{"compound": "TiSSe", "space_group": "I212121", "system": "+2% uniaxial strain along [010]", "method": "GFN1-xTB (tight binding)", "remark": "doubtful: it relaxed to a cell whose proportions differ from the given one's by over 8%", "computed band gap Eg [eV]": 0.94}
{"compound": "Sn3Cd3Se5Te", "space_group": "P3m1", "method": "HSE06", "computed band gap Eg [eV]": 0.00}
{"compound": "Ba2SBr2", "space_group": "R-3m", "method": "r2SCAN+rVV10", "computed band gap Eg [eV]": 3.59}
{"compound": "Ti2RhPt6", "space_group": "C2/m", "method": "r2SCAN", "computed band gap Eg [eV]": 0.00}
{"compound": "Zr2Sn3", "space_group": "C2/m", "method": "r2SCAN", "computed band gap Eg [eV]": 0.00}
{"compound": "Lu2UO6", "space_group": "Immm", "method": "HSE06", "computed band gap Eg [eV]": 2.82}
{"compound": "LiSr2ScB4O10", "space_group": "P2_1/c", "method": "HSE06", "computed band gap Eg [eV]": 6.76}
{"compound": "TaRh", "space_group": "P21/m", "experiment": "TaRh (phase not stated): band gap = 0 eV (a metal, no gap)", "method": "SCAN+rVV10", "computed band gap Eg [eV]": 0.00}
{"compound": "CsLaSiO4", "space_group": "P2_12_12_1", "method": "HSE06", "computed band gap Eg [eV]": 6.29}
{"compound": "YPtAg", "space_group": "Cmcm", "system": "(010) surface, 14.3 Å film", "method": "HSE06", "computed band gap Eg [eV]": 0.00}
{"compound": "CaLa2O4", "space_group": "Cmce", "method": "HSE06", "computed band gap Eg [eV]": 4.82}
{"compound": "IOCl", "space_group": "P2_1/c", "method": "HSE06", "computed band gap Eg [eV]": 2.54}
{"compound": "K2PrSmS4", "space_group": "P2/m", "method": "HSE06", "remark": "4f levels left out", "computed band gap Eg [eV]": 3.11}
{"compound": "K2NiTe2", "space_group": "Immm", "method": "HSE06", "computed band gap Eg [eV]": 1.28}
{"compound": "CuB0.875In0.125Se2", "space_group": "I-42d", "system": "substitutionally disordered alloy", "method": "HSE06", "computed band gap Eg [eV]": 2.40}
{"compound": "CdZn3Hg2S5Se", "space_group": "Cm", "system": "+3.6% biaxial strain in the (001) plane, other dimensions held", "method": "r2SCANh+SOC", "computed band gap Eg [eV]": 1.27}